Computed values

| formula | symmetry | method | result |
|---|---|---|---|
| CrTiO4 | C2/m | r²SCAN+U | average on-site plus induced spin moment μ_s per Cr 2 μ_B |
| AgNiF3 | Pnma | r²SCAN+U | average on-site plus induced spin moment μ_s per Ni 2 μ_B |
| FeHfTaO6 | P42nm | r²SCAN+U | average on-site plus induced spin moment μ_s per Fe 5 μ_B |
| Cs2LiMoBr6 | Fm-3m | r²SCAN+U+rVV10 | average on-site plus induced spin moment μ_s per Mo 3 μ_B |
| henmilite (Ca2Cu[B(OH)4]2(OH)4) | - | r²SCAN+U | average on-site plus induced spin moment μ_s per Cu 1 μ_B |
| Sr5FeMo4O15 | P1 | r²SCAN | average on-site plus induced spin moment μ_s per Fe 4.48 μ_B |
| K3GdSb2O6 | P-3m1 | r²SCAN | average on-site plus induced spin moment μ_s per Gd 7 μ_B |
| RaCoOsO6 | P312 | r²SCAN+U | average on-site plus induced spin moment μ_s per Os 1 μ_B |
| BiFe2GaO6 | C2/c | r²SCAN | average on-site plus induced spin moment μ_s per Fe 4.77 μ_B |
| Ta2CrCo3 | R-3m | r²SCAN | average on-site plus induced spin moment μ_s per Cr 1.08 μ_B; average on-site plus induced spin moment μ_s per Co 1.43 μ_B |
| Mg2CrWO6 | P1 | r²SCAN+U | average on-site plus induced spin moment μ_s per Cr 3 μ_B; average on-site plus induced spin moment μ_s per W 1 μ_B |
| Na4FeCl6F | F-43m | r²SCAN+U+rVV10 | average on-site plus induced spin moment μ_s per Fe 5 μ_B |
| natrochalcite (NaCu2H3S2O10) | - | r²SCAN+U | average on-site plus induced spin moment μ_s per Cu 1 μ_B |
| ramsdellite MnO2 | Pnma | r²SCAN | average on-site plus induced spin moment μ_s per Mn 2.9 μ_B |
| Tb2Co2Al | Immm | r²SCAN | average on-site plus induced spin moment μ_s per Co 0.76 μ_B |
| NbVF6 | P-1 | r²SCAN+U | average on-site plus induced spin moment μ_s per Nb 1 μ_B; average on-site plus induced spin moment μ_s per V 3 μ_B |